DFT results

1. BaMg(SeO4)2 [R-3], mobile electrons: HSE06 with spin–orbit coupling Seebeck coefficient at 600 K (doping 1e+18 per cm³) -500 μV/K, Seebeck coefficient at 600 K (doping 1e+19 per cm³) -304 μV/K, Seebeck coefficient at 600 K (doping 1e+20 per cm³) -129 μV/K
2. I2BrF [C2/m]: LDA electron effective mass 0.66 m_e